First-principles data

When Sn3Fe2Mn [Cmmm] is calculated with DFT-r2SCAN, the maximum atomic magnetic moment μ_max is 3.24 μ_B, the magnetization is 0.784 T, the abs(P(E_F)) is 14 % and the min(E_non-FM) − E_FM is 9 meV per magnetic atom.